Computed values

Formula & Symmetry & Case & Method & Result \\
\hline
TiCrIr2B2 (titanium chromium iridium boride) & P-62m & - & r2SCAN & states at the Fermi level 0.31 per eV per atom \\
monoclinic Cs$_6$BrF$_5$ & C2/m, #12 & - & HSE06 & calculated least direct gap 6.26 eV; calculated band gap with spin-orbit coupling 6.18 eV \\
orthorhombic Ca$_6$Ga$_5$Al & Cmmm, #65 & - & r2SCAN & colour CIELAB (L*) 83; colour CIELAB (a*) 6; colour CIELAB (b*) 8; colour CIELAB (C*) 10 \\
Fe13Co3 & P4/mmm & - & r2SCAN & resistivity times mean free path along worst axis 11.0 ×10⁻¹⁶ Ω m²; spin polarisation of current 67 % \\
alpha2-Ti$_3$Al & - & at 300 kelvin & r2SCAN & cubic forces at classical thermal displacements percent of harmonic 12; four phonon percent of heat carrying phonons scattering 4; tunnelling percent of conductivity 2 \\
tetragonal Sr$_2$ZnIn & P4/mmm, #123 & - & r2SCAN & states at the Fermi level 0.63 per eV per atom \\
orthorhombic MgGeN$_2$ & Pna2$_1$, #33 & Tb at the Mg position, in the growth regime where the defect forms most readily & r2SCAN with HSE06 band edges & formation energy with Fermi level at valence band top (charge +1) -0.82 eV; formation energy with Fermi level at valence band top (charge 0) 3.27 eV; formation energy with Fermi level at valence band top (charge -1) 8.11 eV \\
hexagonal LaCo$_3$Ga$_2$ & P6/mmm, #191 & - & r2SCAN & density 8.11 g/cm³ \\